rev-vdW-DF2 run on MgPd2Zn3 (P6/mmm) finished: unit-cell volume = 97.14 Å³, number of formula units Z = 1, volume per atom = 16.19 Å³